Calculated properties

| Crystal | Space group | Case | Method | Remark | Result |
|---|---|---|---|---|---|
| Ca3Ti2O7 | Cmc21 | holes | r²SCAN + spin-orbit coupling | The holes are so heavy that they may hop rather than move in bands, which the calculation assumes | 300 K Seebeck coefficient when doped to 1e+18 carriers per cubic centimeter 804 μV/K; 300 K Seebeck coefficient when doped to 1e+19 carriers per cubic centimeter 606 μV/K; 300 K Seebeck coefficient when doped to 1e+20 carriers per cubic centimeter 407 μV/K; 300 K Seebeck coefficient when doped to 1e+21 carriers per cubic centimeter 208 μV/K |
| ordered Mg0.5Zn0.5Se | Pmc2_1 | electrons in the conduction band | r²SCAN + spin-orbit coupling | - | 300 K Seebeck coefficient when doped to 1e+18 carriers per cubic centimeter -276 μV/K; 300 K Seebeck coefficient when doped to 1e+19 carriers per cubic centimeter -108 μV/K; 300 K Seebeck coefficient when doped to 1e+20 carriers per cubic centimeter -28 μV/K |
| AgP2 | P2_1/c | electrons in the conduction band | r²SCAN + spin-orbit coupling | The undoped crystal's own electrons and holes change the coefficient by 10 μV/K or more up to 10¹⁸ per cm³ at 900 K, and the second set's often at heavier doping and lower temperature too. Those values hang on the gap, and on giving electrons and holes the same relaxation time. r2SCAN usually makes a gap too narrow. HSE06 gives these bands a gap of 1.23 eV | 300 K Seebeck coefficient when doped to 1e+18 carriers per cubic centimeter -454 μV/K; 300 K Seebeck coefficient when doped to 1e+19 carriers per cubic centimeter -263 μV/K; 300 K Seebeck coefficient when doped to 1e+20 carriers per cubic centimeter -116 μV/K; 300 K Seebeck coefficient when doped to 1e+21 carriers per cubic centimeter -61 μV/K |
| O8V2W | Cm | positive charge carriers (holes) | r²SCAN + spin-orbit coupling | - | 300 K Seebeck coefficient when doped to 1e+18 carriers per cubic centimeter 654 μV/K; 300 K Seebeck coefficient when doped to 1e+19 carriers per cubic centimeter 456 μV/K; 300 K Seebeck coefficient when doped to 1e+20 carriers per cubic centimeter 261 μV/K; 300 K Seebeck coefficient when doped to 1e+21 carriers per cubic centimeter 98 μV/K |